First-principles data

## Si-containing Ge(001) at −3% strain in equilibrium with a reservoir of As at Δμ = −0.05 eV
Our DFT code (LDA) results
surface energy: 0.379 J/m²
mean surface stress: 1.62 N/m
distance to a phase boundary: 0.64 eV
segregation energy: 0.0104 eV

## scheelite-type YVO4 (I41/a)
r2SCAN, for its lowest face results
surface energy: 0.84 J/m²
surface ionisation energy of the face: 7.57 eV

## Ge-containing Si(001) at +1.2% strain in equilibrium with a reservoir of Sb at Δμ = −0.6 eV
VASP (PBE) results
surface energy: 0.905 J/m²
distance to a phase boundary: 0.30 eV
segregation energy: -0.101 eV